DFT results

Ge₅Te₆(010) surface (C2/m, monoclinic) / r2SCAN+D4 / work function φ: 4.90 eV
C2S (Ca₂SiO₄) (P2₁/c, monoclinic), T = 600 K / r2SCAN meta-GGA / third-order force as a percentage of the second-order force for classical thermal displacements: 21 / 4ph percentage of the scattering rate of heat-carrying modes: 13 / percent of lattice heat conduction due to interband phonon tunneling: 31